First-principles data

At the r2SCAN+rVV10 level, YbSr2AsCl3 (P4/mmm) shows an electron effective mass of 0.43 electron masses.

According to r2SCAN meta-GGA, a (0 1 1)-oriented RuY3O7 surface (C222_1) (terminated by O over 2 O) has a filled surface states above valence top of 0.55 eV and a tensile surface stress averaged over directions of 1.8 N/m.

According to r2SCAN meta-GGA, erbium aluminum borate (ErAl3(BO3)4) (R32) has a density of 4.50 g/cm³ and an energy above competing phases of -16 meV/atom.

According to HSE06 hybrid DFT, antisite W on the S sublattice in 2H-tungsten disulphide has a zero phonon line (electron capture at charge +1) of 0.84 eV, a relaxation energy (electron capture at charge +1) of 0.08 eV, a mean phonon energy (electron capture at charge +1) of 25 meV, a lower bound on the Huang Rhys factor (electron capture at charge +1) of 3.3, a classical barrier to nonradiative capture (electron capture at charge +1) of 1.70 eV and an emission peak if radiative (electron capture at charge +1) of 0.75 eV.